Calculations on YMgNiCu (F-43m) with r2SCAN yield an Y 4d projected DOS at the Fermi level (states/eV per Y atom) of 1.03, a Ni 3d projected DOS at the Fermi level (states/eV per Ni atom) of 0.53 and a Cu 3d projected DOS at the Fermi level (states/eV per Cu atom) of 0.088.

With PBEsol, we obtain for Ba2MnWO6 (C2/m) (on the lattice of Sr2MnWO6) an average nearest-neighbor distance of 2.116 Å and a mean distance between the barium site and the 8 closest atoms of 2.811 Å.